Calculated properties

With r2SCAN+rVV10, we obtain for BaAu$_{2}$SiTe$_{4}$(010) (space group I222, no. 23) (outermost layer 2 Te, subsurface BaAu$_{2}$Si) an outward relaxation of surface Te atoms relative to the slab center of 0.08 Å.
With DFT (r2SCAN), we obtain for WAl$_{5}$ (space group P6$_{3}$22, no. 182) a Drude plasma energy of 4.0 eV, a root-mean-square Fermi velocity of 0.78 ×10⁶ m/s, an ω$_{log}$ of 26 meV, an Allen–Dynes root-mean-square phonon frequency ω$_{2}$ of 31 meV, a λ⟨(ħω)²⟩ of 160 meV² and a median phonon energy weighted by α²F(ω)/ω of 28 meV.
With r2SCAN+SOC, we obtain for KHgF3 (space group Pm-3m) (remark: The undoped crystal's own electrons and holes change the coefficient by 10 μV/K or more up to 10¹⁸ per cm³ at 900 K, and the second set's often at heavier doping and lower temperature too. Those values hang on the gap, and on giving electrons and holes the same relaxation time. r2SCAN usually makes a gap too narrow. HSE06 gives these bands a gap of 2.16 eV) a S (undoped, τ ∝ 1/DOS, 600 K) of -777 μV K⁻¹ and a S (undoped, τ ∝ 1/DOS, 900 K) of -522 μV K⁻¹.
With DFT (r2SCAN), we obtain for Fe$_{4}$CoAl$_{2}$ (space group R-3m, no. 166) (remark: doubtful: it includes the strain energy of another functional's geometry) a formation energy of -0.2 eV per atom.